Simulation summary

Crystal  Space group  Method  Result
Zn5CuPd4  P4/mmm  DFT (r2SCAN)  cell volume V 136.4 Å³; number of formula units Z 1; volume per atom 13.64 Å³
NaCl-type ScS  -  DFT (r2SCAN)  cell volume V 141.4 Å³; number of formula units Z 4
Au3Ga  Pm-3m  DFT (PBEsol)  cell volume V (4 atoms) 66.89 Å³
Zn2P2S6  C2/m  HSE06+D3  cell volume V 378.8 Å³; number of formula units Z 2; volume per atom 18.94 Å³
CdZnS2  P3m1  Stillinger-Weber (force field)  cell volume V 88.62 Å³; number of formula units Z 1
Bi2CuCs5  R-3m  BEEF-vdW  cell volume V (hexagonal axes, Z = 3) 1227 Å³; volume per atom 51.14 Å³
Au2Li2Mg6Ba  Amm2  DFT (r2SCAN)  cell volume V (Z = 2) 514.6 Å³; volume per atom 23.39 Å³
Nb2IrPt5  I4/mmm  AM05  cell volume V (16 atoms) 243.9 Å³; volume per atom 15.24 Å³